Calculated properties

Task: estimate the r²SCAN result for Y6SbS4 (Cmcm).
Answer: imaginary part of the dielectric constant due to interband transitions at 0.5 eV 64, imaginary part of the dielectric constant due to interband transitions at 0.75 eV 48, imaginary part of the dielectric constant due to interband transitions at 1 eV 34, imaginary part of the dielectric constant due to interband transitions at 1.25 eV 23, imaginary part of the dielectric constant due to interband transitions at 1.5 eV 14 and imaginary part of the dielectric constant due to interband transitions at 2 eV 8.0

Task: estimate the r²SCAN+rVV10 result for Ag2AsTeS4 (P1).
Answer: imaginary part of the dielectric constant due to interband transitions at 0.5 eV 0.82, imaginary part of the dielectric constant due to interband transitions at 0.75 eV 3.9, imaginary part of the dielectric constant due to interband transitions at 1 eV 4.5, imaginary part of the dielectric constant due to interband transitions at 1.25 eV 3.3, imaginary part of the dielectric constant due to interband transitions at 1.5 eV 2.8 and imaginary part of the dielectric constant due to interband transitions at 2 eV 3.6

Task: estimate the r²SCAN result for Sc6IrSn2 (P-62m, No. 189).
Answer: imaginary part of the dielectric constant due to interband transitions at 0.5 eV 51, imaginary part of the dielectric constant due to interband transitions at 0.75 eV 36, imaginary part of the dielectric constant due to interband transitions at 1 eV 30, imaginary part of the dielectric constant due to interband transitions at 1.25 eV 22, imaginary part of the dielectric constant due to interband transitions at 1.5 eV 16 and imaginary part of the dielectric constant due to interband transitions at 2 eV 11

Task: estimate the r²SCAN result for Dy9Sb5O5 (P4/n, No. 85).
Answer: imaginary part of the dielectric constant due to interband transitions at 0.5 eV 9.9, imaginary part of the dielectric constant due to interband transitions at 0.75 eV 2.7, imaginary part of the dielectric constant due to interband transitions at 1 eV 1.9, imaginary part of the dielectric constant due to interband transitions at 1.25 eV 1.7, imaginary part of the dielectric constant due to interband transitions at 1.5 eV 2.6 and imaginary part of the dielectric constant due to interband transitions at 2 eV 4.6

Task: estimate the r²SCAN result for SrRh2Sb2 (C2/m, No. 12).
Answer: imaginary part of the dielectric constant due to interband transitions at 0.5 eV 21, imaginary part of the dielectric constant due to interband transitions at 0.75 eV 22, imaginary part of the dielectric constant due to interband transitions at 1 eV 16, imaginary part of the dielectric constant due to interband transitions at 1.25 eV 14, imaginary part of the dielectric constant due to interband transitions at 1.5 eV 18 and imaginary part of the dielectric constant due to interband transitions at 2 eV 15

Q: What does r²SCAN give for Y3Pd4Si4 (Immm, No. 71)?
A: The imaginary part of the dielectric constant due to interband transitions at 0.5 eV is 33, the imaginary part of the dielectric constant due to interband transitions at 0.75 eV is 20, the imaginary part of the dielectric constant due to interband transitions at 1 eV is 16, the imaginary part of the dielectric constant due to interband transitions at 1.25 eV is 19, the imaginary part of the dielectric constant due to interband transitions at 1.5 eV is 18 and the imaginary part of the dielectric constant due to interband transitions at 2 eV is 17.

Q: What does r²SCAN give for TaNbCrMn (P4mm, No. 99)?
A: The imaginary part of the dielectric constant due to interband transitions at 3 eV is 28 and the imaginary part of the dielectric constant due to interband transitions at 5 eV is 16.

Task: estimate the r²SCAN result for Sc2ZrPd4Si4 (Immm).
Answer: imaginary part of the dielectric constant due to interband transitions at 0.5 eV 36, imaginary part of the dielectric constant due to interband transitions at 0.75 eV 20, imaginary part of the dielectric constant due to interband transitions at 1 eV 21, imaginary part of the dielectric constant due to interband transitions at 1.25 eV 28, imaginary part of the dielectric constant due to interband transitions at 1.5 eV 25 and imaginary part of the dielectric constant due to interband transitions at 2 eV 18

Task: estimate the r²SCAN result for YNiP (P-6m2, No. 187).
Answer: imaginary part of the dielectric constant due to interband transitions at 0.5 eV 30, imaginary part of the dielectric constant due to interband transitions at 0.75 eV 4.6, imaginary part of the dielectric constant due to interband transitions at 1 eV 14, imaginary part of the dielectric constant due to interband transitions at 1.25 eV 16, imaginary part of the dielectric constant due to interband transitions at 1.5 eV 16 and imaginary part of the dielectric constant due to interband transitions at 2 eV 10

Q: What does r²SCAN give for Y2CoRh (P4/mmm, No. 123)?
A: The imaginary part of the dielectric constant due to interband transitions at 0.5 eV is 46, the imaginary part of the dielectric constant due to interband transitions at 0.75 eV is 55, the imaginary part of the dielectric constant due to interband transitions at 1 eV is 48, the imaginary part of the dielectric constant due to interband transitions at 1.25 eV is 38, the imaginary part of the dielectric constant due to interband transitions at 1.5 eV is 29 and the imaginary part of the dielectric constant due to interband transitions at 2 eV is 19.

Task: estimate the r²SCAN result for IrSn (P6/mmm, No. 191).
Answer: imaginary part of the dielectric constant due to interband transitions at 3 eV 14 and imaginary part of the dielectric constant due to interband transitions at 5 eV 11

Q: What does r²SCAN give for YbPdAuSi2 (I-4m2, No. 119)?
A: The imaginary part of the dielectric constant due to interband transitions at 0.5 eV is 82, the imaginary part of the dielectric constant due to interband transitions at 0.75 eV is 54, the imaginary part of the dielectric constant due to interband transitions at 1 eV is 27, the imaginary part of the dielectric constant due to interband transitions at 1.25 eV is 21, the imaginary part of the dielectric constant due to interband transitions at 1.5 eV is 16 and the imaginary part of the dielectric constant due to interband transitions at 2 eV is 9.9.

Task: estimate the r²SCAN result for TaV2Sn (P4/mmm, No. 123).
Answer: imaginary part of the dielectric constant due to interband transitions at 3 eV 19 and imaginary part of the dielectric constant due to interband transitions at 5 eV 13

Task: estimate the r²SCAN result for Ba2CaMg (P4mm, No. 99).
Answer: imaginary part of the dielectric constant due to interband transitions at 3 eV 4.3 and imaginary part of the dielectric constant due to interband transitions at 5 eV 2.2

Task: estimate the r²SCAN result for YScAl4 (F-43m, No. 216).
Answer: imaginary part of the dielectric constant due to interband transitions at 3 eV 16 and imaginary part of the dielectric constant due to interband transitions at 5 eV 8.8

Q: What does r²SCAN give for CaNiAs2 (I-4m2, No. 119)?
A: The imaginary part of the dielectric constant due to interband transitions at 3 eV is 8.9 and the imaginary part of the dielectric constant due to interband transitions at 5 eV is 7.7.

Q: What does r²SCAN give for ScZr2Ag (Pmma, No. 51)?
A: The imaginary part of the dielectric constant due to interband transitions at 0.5 eV is 73, the imaginary part of the dielectric constant due to interband transitions at 0.75 eV is 60, the imaginary part of the dielectric constant due to interband transitions at 1 eV is 42, the imaginary part of the dielectric constant due to interband transitions at 1.25 eV is 30, the imaginary part of the dielectric constant due to interband transitions at 1.5 eV is 28 and the imaginary part of the dielectric constant due to interband transitions at 2 eV is 24.

Q: What does r²SCAN give for DyCuSn (P63/mmc)?
A: The imaginary part of the dielectric constant due to interband transitions at 0.5 eV is 11, the imaginary part of the dielectric constant due to interband transitions at 0.75 eV is 25, the imaginary part of the dielectric constant due to interband transitions at 1 eV is 49, the imaginary part of the dielectric constant due to interband transitions at 1.25 eV is 26, the imaginary part of the dielectric constant due to interband transitions at 1.5 eV is 23 and the imaginary part of the dielectric constant due to interband transitions at 2 eV is 14.

Task: estimate the r²SCAN result for Sc4InS2 (Cmcm, No. 63).
Answer: imaginary part of the dielectric constant due to interband transitions at 3 eV 8.4 and imaginary part of the dielectric constant due to interband transitions at 5 eV 7.0

Q: What does r²SCAN give for Sc3Mg3Zn2 (R3m, No. 160)?
A: The imaginary part of the dielectric constant due to interband transitions at 0.5 eV is 79, the imaginary part of the dielectric constant due to interband transitions at 0.75 eV is 42, the imaginary part of the dielectric constant due to interband transitions at 1 eV is 30, the imaginary part of the dielectric constant due to interband transitions at 1.25 eV is 22, the imaginary part of the dielectric constant due to interband transitions at 1.5 eV is 18 and the imaginary part of the dielectric constant due to interband transitions at 2 eV is 18.

Task: estimate the r²SCAN result for Au14ZnGa (Cmmm, No. 65).
Answer: imaginary part of the dielectric constant due to interband transitions at 0.5 eV 96, imaginary part of the dielectric constant due to interband transitions at 0.75 eV 35, imaginary part of the dielectric constant due to interband transitions at 1 eV 18, imaginary part of the dielectric constant due to interband transitions at 1.25 eV 9.7, imaginary part of the dielectric constant due to interband transitions at 1.5 eV 6.4 and imaginary part of the dielectric constant due to interband transitions at 2 eV 4.3

Task: estimate the r²SCAN result for tyrrellite (CuCo2Se4).
Answer: imaginary part of the dielectric constant due to interband transitions at 0.5 eV 18, imaginary part of the dielectric constant due to interband transitions at 0.75 eV 33, imaginary part of the dielectric constant due to interband transitions at 1 eV 8.2, imaginary part of the dielectric constant due to interband transitions at 1.25 eV 11, imaginary part of the dielectric constant due to interband transitions at 1.5 eV 15 and imaginary part of the dielectric constant due to interband transitions at 2 eV 16

Task: estimate the r²SCAN result for W2NiB2 (P4/mbm, No. 127).
Answer: imaginary part of the dielectric constant due to interband transitions at 3 eV 16 and imaginary part of the dielectric constant due to interband transitions at 5 eV 12

Q: What does r²SCAN give for MgAgAuIn (F-43m, No. 216)?
A: The imaginary part of the dielectric constant due to interband transitions at 0.5 eV is 35, the imaginary part of the dielectric constant due to interband transitions at 0.75 eV is 25, the imaginary part of the dielectric constant due to interband transitions at 1 eV is 10, the imaginary part of the dielectric constant due to interband transitions at 1.25 eV is 9.2, the imaginary part of the dielectric constant due to interband transitions at 1.5 eV is 22 and the imaginary part of the dielectric constant due to interband transitions at 2 eV is 30.